According to r²SCAN+rVV10, Ca$_{2}$NiIr (R3m, #160) has a states at the Fermi level per eV per atom of its element (Ca 3d) of 0.27, a states at the Fermi level per eV per atom of its element (Ni 3d) of 1.40 and a states at the Fermi level per eV per atom of its element (Ir 5d) of 1.08.
According to r2SCAN, Sc$_{2}$V$_{4}$Co$_{3}$C$_{3}$ (C2/c, #15) has a states at the Fermi level per eV per atom of its element (Sc 3d) of 0.34, a states at the Fermi level per eV per atom of its element (V 3d) of 0.57, a states at the Fermi level per eV per atom of its element (Co 3d) of 0.81 and a states at the Fermi level per eV per atom of its element (C 2p) of 0.057.
At the r2SCAN level, Y2ZnGa8 (P4/mmm) shows a states at the Fermi level per eV per atom of its element (Y 4d) of 0.40, a states at the Fermi level per eV per atom of its element (Zn 3d) of 0.022, a states at the Fermi level per eV per atom of its element (Ga 4s) of 0.081 and a states at the Fermi level per eV per atom of its element (Ga 4p) of 0.25.
According to r2SCAN, SrPdBN (P4/nmm, #129) has a states at the Fermi level per eV per atom of its element (Sr 4d) of 0.063, a states at the Fermi level per eV per atom of its element (Pd 4d) of 0.038, a states at the Fermi level per eV per atom of its element (B 2p) of 0.031 and a states at the Fermi level per eV per atom of its element (N 2p) of 0.014.
At the r2SCAN level, V$_{4}$Rh$_{3}$Pt (Pmma, #51) shows a states at the Fermi level per eV per atom of its element (V 3d) of 1.26, a states at the Fermi level per eV per atom of its element (Rh 4d) of 0.42 and a states at the Fermi level per eV per atom of its element (Pt 5d) of 0.26.
At the r2SCAN level, Fe$_{2}$Zn (I4$_{1}$/amd, #141) shows a states at the Fermi level per eV per atom of its element (Fe 3d) of 0.45 and a states at the Fermi level per eV per atom of its element (Zn 3d) of 0.010.
At the r2SCAN level, La$_{5}$Fe$_{2}$Cu (I4/mcm, #140) shows a states at the Fermi level per eV per atom of its element (La 5d) of 0.85, a states at the Fermi level per eV per atom of its element (La 4f) of 0.10, a states at the Fermi level per eV per atom of its element (Fe 3d) of 0.52 and a states at the Fermi level per eV per atom of its element (Cu 3d) of 0.072.
According to r2SCAN, YRuIrGe$_{2}$ (I$\bar{4}$m2, #119) has a states at the Fermi level per eV per atom of its element (Y 4d) of 0.48, a states at the Fermi level per eV per atom of its element (Ru 4d) of 0.44, a states at the Fermi level per eV per atom of its element (Ir 5d) of 0.24, a states at the Fermi level per eV per atom of its element (Ge 4s) of 0.026 and a states at the Fermi level per eV per atom of its element (Ge 4p) of 0.13.